First-principles data

With r²SCAN+rVV10, we obtain for tetragonal AuI (space group No. 138) a unit cell volume (8 atoms) of 255.3 Å³ and a volume per atom of 31.91 Å³.